First-principles data

r2SCAN+D3(BJ)-ATM run on Ti2Rh (space group I4/mmm, #139) finished: cell volume per atom = 15.1 A^3/atom